Simulation summary

monoclinic In2Ga4Te3SSe2 (No. 8) / r²SCAN+rVV10+SOC / mixing enthalpy with respect to Cm InGa2Te2Se and Cm InGa2S2Se: 17.23 meV atom⁻¹